Computed values

Task: estimate the DFT (r2SCAN) result for Ti3Cr2Ge3 [P63/mcm].
Answer: magnetic moment 0.00 μB/atom

Task: estimate the DFT (r2SCAN) result for AlZnGdGe2 [P3m1, #156].
Answer: magnetic moment 0.00 μB/atom

Q: What does PBEsol+SOC give for the (100) surface of FeWBaP2 [I-4m2, #119] (3.8 Å thin film)?
A: The magnetic moment is 0.41 μB/atom.

Task: estimate the r2SCAN+rVV10 result for NiTeF2 [P2/c, #13].
Answer: magnetic moment 0.50 μB/atom

Task: estimate the WC result for CuRuCa2O6 [R3, #146].
Answer: magnetic moment 0.10 μB/atom

Task: estimate the DFT (r2SCAN) result for PdFeYSi2 [I-4m2, #119].
Answer: magnetic moment 0.00 μB/atom

Task: estimate the r2SCAN+D3(BJ) result for C4H12Br4FeP [F-43m, #216] (pressurized to 1.5 GPa).
Answer: magnetic moment 0.23 μB/atom

Task: estimate the WC result for Co2Fe3 [I4/mmm, #139].
Answer: magnetic moment 2.22 μB/atom